When ZrTaNb₂ (space group Fm-3m) is calculated with PET-OMAD-S (machine-learned potential), the volume of the conventional unit cell (Z = 4) is 294.2 Å³ and the volume per atom is 18.39 Å³.
We ran HSE12s on Hg₇S₂Se₃Te₂ (space group R3m) and found that its volume of the conventional unit cell (hexagonal axes, Z = 3) is 1258 Å³.
When SrLaCoRuSi₂ (space group P-4m2) is calculated with r²SCAN, the volume of the conventional unit cell is 273.4 Å³ and the number of formula units Z is 2.
When Ca₂Au₂Pb (space group P4/mbm) is calculated with r²SCAN, the volume of the conventional unit cell (Z = 2) is 249.0 Å³.
When Al₃GaPAsSb₂ (space group Amm2) is calculated with PET-OMAD-S (machine-learned potential), the volume of the conventional unit cell is 401.1 Å³, the number of atoms in the cell is 16 and the volume per atom is 25.07 Å³.
When K₃TeO₄Cl (space group P-43m) is calculated with MACE-MPA-0 (machine-learned potential), the volume of the conventional unit cell is 216.2 Å³, the number of formula units Z is 1 and the volume per atom is 24.03 Å³.
We ran SevenNet-l3i5 (machine-learned potential) on MgAg₂SnTe₄ (space group I-42m) and found that its volume of the conventional unit cell is 552.0 Å³ and its number of atoms in the cell is 16.
When Co2Ni2SiGe (space group P-6m2) is calculated with GGA-PBE, the volume of the conventional unit cell is 67.78 Å³, the number of formula units Z is 1 and the volume per atom is 11.30 Å³.
We ran LDA on Br (space group Cmce) and found that its volume of the conventional unit cell is 219.3 Å³ and its number of atoms in the cell is 8.
When TlMnF₃ (space group Pm-3m) is calculated with MACE-MPA-0 (machine-learned potential) (remark: not the ground state), the volume of the conventional unit cell is 80.91 Å³ and the number of atoms in the cell is 5.
We ran GGA-PBE on YSc₂In₂N₅ (space group C2/m) and found that its volume of the conventional unit cell (Z = 2) is 255.8 Å³ and its volume per atom is 12.79 Å³.
We ran r²SCAN+rVV10 on KTiO₂F (space group Cmcm) and found that its volume of the conventional unit cell is 264.2 Å³ and its number of atoms in the cell is 20.
We ran GGA-PBEsol on FeCo₂Pb (space group Fm-3m) and found that its volume of the conventional unit cell (16 atoms) is 217.3 Å³.
When Sn2Cd2ZnTe5 (space group R3m) is calculated with HSE, the volume of the conventional unit cell (hexagonal axes) is 1137 Å³ and the number of formula units Z is 3.
We ran r²SCAN on Ag3GeO4 (space group P-43n) and found that its volume of the conventional unit cell (16 atoms) is 219.0 Å³.
When Pt3Al (space group I4/mcm) is calculated with r²SCAN+SOC, the volume of the conventional unit cell is 235.4 Å³ and the number of formula units Z is 4.
We ran r²SCAN on h-WO₃ (space group P6/mmm) and found that its volume of the conventional unit cell (12 atoms) is 179.2 Å³ and its volume per atom is 14.93 Å³.
We ran GGA-PBEsol on CdGeTeO₆ (space group P-31m) and found that its volume of the conventional unit cell (18 atoms) is 230.3 Å³.
When TaSi₄C₅ (space group Cm) is calculated with MACE-MPA-0 (machine-learned potential), the volume of the conventional unit cell is 226.6 Å³ and the number of atoms in the cell is 20.
When BaSn (space group Cmcm) is calculated with GGA-PBEsol, the volume of the conventional unit cell is 304.8 Å³, the number of atoms in the cell is 8 and the volume per atom is 38.10 Å³.
We ran PET-OMAD-S (machine-learned potential) on ordered Cd₀.₅Zn₀.₅Te (space group P3m1) and found that its volume of the conventional unit cell (4 atoms) is 124.3 Å³ and its volume per atom is 31.07 Å³.
When LaMnTeO₆ (space group C2/c) is calculated with r²SCAN, the volume of the conventional unit cell (Z = 4) is 488.9 Å³.
When CuAl2-type Mn₂B is calculated with rev-vdW-DF2, the volume of the conventional unit cell is 104.4 Å³ and the number of formula units Z is 4.
When Nb₂NiSe₅ (space group Cmcm) is calculated with r²SCAN+rVV10, the volume of the conventional unit cell (Z = 4) is 705.9 Å³.